First-principles data

formula & symmetry & theory & result \\
\hline
Y2CuP2I & R3m & r2SCAN+rVV10 & volume 23.6 Å³/atom \\
LaPaO4 & R-3m & r2SCAN+rVV10 & highest vibration at Γ, without the longitudinal shift 606 cm⁻¹; strongest Raman line between 120 and 400 cm⁻¹ 374 cm⁻¹; scattering efficiency of the strongest Raman line between 120 and 400 cm⁻¹ 111.5 10⁻⁹ per cm and steradian; scattering efficiency of all the Raman lines between 120 and 400 cm⁻¹, longitudinal ones aside 111.5 10⁻⁹ per cm and steradian; share of the strongest Raman line between 120 and 400 cm⁻¹ in the spectrum's area 12 % \\